{"compound": "Zn3HgTe4", "space_group": "P1", "system": "Se atom occupying a Te lattice site (site 4 of 4), 1 in 16", "method": "LDA", "remark": "doubtful: it includes the strain energy of another functional's geometry", "substitution energy [eV]": -0.23}
{"compound": "In2Ga3P3S3", "space_group": "Pmm2", "system": "at 600 K", "method": "r2SCAN", "cutoff frequency for 50% of the phonon heat transport [cm⁻¹]": 59, "cutoff frequency for 90% of the phonon heat transport [cm⁻¹]": 153}
{"compound": "GaSc5Te4", "space_group": "I4/m", "system": "(110) surface, 12.9 Å film", "method": "LDA", "remark": "doubtful: it includes the strain energy of another functional's geometry", "surface energy [J/m^2]": 0.74}
{"compound": "C12H14Cl2Te", "space_group": "P-1", "method": "r²SCAN+rVV10", "mean atoms-in-molecules (AIM) charge on Te [e]": 1.60, "mean atoms-in-molecules (AIM) charge on Cl [e]": -0.59}